Cl8 V3 (C2/m) by HSE06 hybrid DFT => theoretical energy band gap of an isolated layer 1.07 eV